Computed values

[HSE06] C26H42Cl4N4O in No. 1: theoretical band gap = 4.05 eV
[PBE0] YGaAl3N5 in No. 44, +1.5% equibiaxial strain in (100): theoretical band gap = 3.80 eV